Computed values

[DFT-r2SCAN] CaFe2O4-type SrSc2O4: cell volume = 348.9 Å³, number of atoms in the cell = 28, volume per atom = 12.46 Å³